FrCrS2 (R-3m, no. 166) / r2SCAN / bulk modulus B 57 GPa
I4/m Zr5Te4(100) on Fd-3m YIr2(110) / r²SCAN+rVV10 / W_sep 2.85 J/m^2 / closest atomic contact across the interface 2.62 Å / ΔΦ (Zr5Te4 relative to YIr2) -1.09 eV
NiPdB (Fdd2, no. 43) / r2SCAN / ρ × λ (worst axis) 17.2 ×10⁻¹⁶ Ω m²
Ir6Sn5B2 (P-62m) / r2SCAN / σ_abs/V for a small spherical nanoparticle in water at λ = 400–700 nm 12 μm²/μm³ / σ_abs/V for a small spherical nanoparticle in water at λ = 700–1350 nm 6.0 μm²/μm³